DFT results

Crystal	Symmetry	System	Theory	Result
VSi₂C₃	P3m1	-	LAK	magnetic moment 0.16 μB per atom
CsCdRuCl6	C2	-	r2SCAN+rVV10	magnetic moment 0.11 μB per atom
Y₃CoZn₂	P4/mmm	at 3 GPa	optPBE-vdW	magnetic moment 0.06 μB per atom
Ba₃NiIr₂O₉	P6₃/mmc	-	r²SCAN	states at Fermi level with spin-orbit coupling 0.29 per eV per atom